Calculated properties

triclinic Ca2PtHfSi2O10 (P-1, #2) was studied in r²SCAN, where its ΔHf equals -2.84 eV atom⁻¹.
Within r2SCAN+U, tetragonal Fe2RhO6 (P42/mnm, #136) is found to have a number of 3d electrons per iron atom in filled states of 5.6, an occupied Fe 3d band center relative to the Fermi level of -6.29 eV, a number of 4d electrons per rhodium atom in filled states of 6.7, an occupied Rh 4d band center relative to the Fermi level of -4.21 eV, a number of 2p electrons per oxygen atom in filled states of 4.9 and an occupied O 2p band center relative to the Fermi level of -3.53 eV.
CB electrons in monoclinic Sr6TeSe5 (C2/m, #12) was studied in r2SCAN with spin–orbit coupling, where its Seebeck coefficient at 300 K and a carrier concentration of 1e+18 cm⁻³ equals -490 μV/K, its Seebeck coefficient at 300 K and a carrier concentration of 1e+19 cm⁻³ equals -295 μV/K, its Seebeck coefficient at 300 K and a carrier concentration of 1e+20 cm⁻³ equals -121 μV/K and its Seebeck coefficient at 300 K and a carrier concentration of 1e+21 cm⁻³ equals -27 μV/K.
CaMg2As2 (P-3m1) was studied in the study of doping limits (r2SCAN+rVV10, against HSE06's band edges), where its p-type dopability limit above the valence band edge equals -0.48 eV and its EC − EF at the n-type doping limit equals -0.186 eV.
Within HSE06, ZnMnSi2O6 (C2/c) is found to have a maximum magnitude of the atomic-sphere moment μ(Mn) of 4.24 μB.
Within SevenNet-l3i5 (machine-learned potential), hexagonal Sc2SbBi (P63/mmc, #194) (+1% biaxial strain parallel to (0001)) is found to have a volume of 26.7 Å³ per atom.
Within r2SCAN+rVV10, P21/c lanthanum oxyorthosilicate (10-1) covered by P4/nmm lanthanum copper oxyselenide (102) is found to have a work of separation of 0.97 J/m^2, a minimum interfacial distance of 2.16 Å and an interface dipole (ID) of 0.17 eV.
hexagonal KInO2 (P63/mmc, #194) was studied in r2SCAN+D3(BJ)-ATM (remark: without LO-TO splitting), where its ω_max(Γ) equals 520 cm-1.
orthorhombic K2SnF6·H2O (Fddd, #70) was studied in r²SCAN, where its volume equals 15.0 Å³ per atom.
Within PBEsol, neutral antisite gold on the germanium sublattice in monoclinic La2AuGe (P21/m, #11) (32-atom supercell) is found to have a N(E) within ~0.4 eV of EF of 0.975 states/eV per atom.
triclinic C8H26Br6O4S4Te (P-1, #2) was studied in r2SCAN+rVV10, where its elastic modulus c24 equals -1.8 GPa, its elastic modulus c25 equals -0.6 GPa, its elastic modulus c26 equals 1.5 GPa, its elastic modulus c34 equals 1.5 GPa, its elastic modulus c35 equals -0.2 GPa and its elastic modulus c36 equals 1.6 GPa.
Within r²SCAN, trigonal Sr3Al2VO9 (P-3m1, #164) is found to have an elastic modulus c11 of 338 GPa, an elastic modulus c12 of 110 GPa, an elastic modulus c13 of 94.6 GPa, an elastic modulus c33 of 359 GPa, an elastic modulus c44 of 104 GPa and an elastic modulus c14 of 21.9 GPa.
orthorhombic Sc4PtGe3 (Pmm2, #25) was studied in r²SCAN, where its mean atoms-in-molecules (AIM) charge on Sc equals 1.55 e, its mean atoms-in-molecules (AIM) charge on Pt equals -1.99 e and its mean atoms-in-molecules (AIM) charge on Ge equals -1.41 e.
RbNa2LaI6 (R3) was studied in WC, where its calculated minimum vertical band gap equals 3.145 eV.
Within r2SCAN with spin–orbit coupling, Sb2S3 (R-3m) (remark: The undoped crystal's own electrons and holes change the coefficient by 10 μV/K or more up to 10¹⁸ per cm³ at 600 K and up to 10¹⁹ at 900 K, and the second set's often at heavier doping and lower temperature too. Those values hang on the gap, and on giving electrons and holes the same relaxation time. r2SCAN usually makes a gap too narrow. HSE06 gives these bands a gap of 0.70 eV) is found to have an intrinsic Seebeck coefficient at 300 K of -304 μV/K, an intrinsic Seebeck coefficient at 600 K of -88 μV/K and an intrinsic Seebeck coefficient at 900 K of -36 μV/K.
tetragonal HfTiNbRh (P4mm, #99) was studied in r²SCAN, where its optical absorption per unit volume of a small spherical particle in water between 400 and 700 nm equals 15 μm²/μm³ and its optical absorption per unit volume of a small spherical particle in water between 700 and 1350 nm equals 3.7 μm²/μm³.
tetragonal ZrMn4Ga8 (I4/mmm, #139) was studied in r²SCAN, where its ΔHf equals -0.23 eV atom⁻¹.
Within HSE06, silicon-site hafnium next to an oxygen interstitial in β-silicon nitride is found to have a (0/2-) defect level above the top of the valence band of 2.34 eV and a (0/2-) defect level below the bottom of the conduction band of 3.44 eV.
hexagonal tungsten trioxide (P6/mmm, #191) was studied in r²SCAN (remark: has imaginary modes; without LO-TO splitting), where its ω_max(Γ) equals 988 cm-1.
SrHfCl6 (R-3) was studied in r2SCAN+rVV10, where its DOS effective mass md* of the conduction band equals 5.6 m₀, its effective density of states in the conduction band at 300 K equals 3.3e+20 cm^-3, its energy separation to the next conduction band equals 0.02 eV, its hole effective mass mh* equals 7.1 m₀, its hole DOS mass mdh equals 21 m₀ and its effective DOS Nv (T = 300 K) equals 2.4e+21 cm^-3.
Within r²SCAN, monoclinic AgPdSe4 (P2/m, #10) is found to have an unscreened intraband plasma energy of 3.70 eV, a lowest principal unscreened plasma frequency of 2.06 eV, an energy of the lowest plasmon mode of 18.50 eV, a negative of the ratio of the real to the imaginary part of the permittivity at 633 nm of 0.01 and a solar absorptivity of the opaque material of 44 %.
Holes in monoclinic MgZn3W4O16 (P2, #3) was studied in r2SCAN with spin–orbit coupling, where its Seebeck coefficient at 900 K and a carrier concentration of 1e+18 cm⁻³ equals 834 μV/K, its Seebeck coefficient at 900 K and a carrier concentration of 1e+19 cm⁻³ equals 636 μV/K, its Seebeck coefficient at 900 K and a carrier concentration of 1e+20 cm⁻³ equals 438 μV/K and its Seebeck coefficient at 900 K and a carrier concentration of 1e+21 cm⁻³ equals 240 μV/K.
monoclinic Sr2GeSb2 (P21/c, #14) was studied in r2SCAN+rVV10, where its Vzz(Ge) equals 9.43 ×10²¹ V/m², its EFG asymmetry parameter η at the Ge site equals 0.67, its Ge quadrupolar coupling magnitude equals 44.7 MHz and its maximum germanium nuclear quadrupole resonance (NQR) frequency equals 7.17 MHz.
orthorhombic Rb2KGaAs2 (Ibam, #72) was studied in r2SCAN+rVV10, where its Vzz(As) equals -16.2 ×10²¹ V/m², its EFG asymmetry parameter η at the As site equals 0.24, its As quadrupolar coupling magnitude equals 122 MHz and its maximum arsenic nuclear quadrupole resonance (NQR) frequency equals 61.4 MHz.